DFT results

Compound, Symmetry, System, Theory, Remark, Result
Fe₅Al₆, Immm, "(100) slab, outermost layer Fe₅Al₆, subsurface Fe₅Al₆", DFT (r2SCAN), -, perpendicular relaxation of the outermost aluminum atoms away from the slab's central plane 0.12 angstrom
CsHBr₂, I4/mcm, -, hybrid DFT (HSE06), -, enthalpy of formation -1.18 eV per atom
HfCoAl₄, Pmma, -, DFT (r2SCAN), -, orbital-resolved DOS at EF for Hf 5d (eV⁻¹ per Hf atom) 1.33; orbital-resolved DOS at EF for Co 3d (eV⁻¹ per Co atom) 0.86; orbital-resolved DOS at EF for Al 3p (eV⁻¹ per Al atom) 0.18
"crystalline Cu₃Pd on a-Al₂O₃, with 7 interfacial O atoms per nm²", -, -, r²SCAN with HSE06 band edges, a learned potential made the glass; doubtful, hole injection barrier 1.975 eV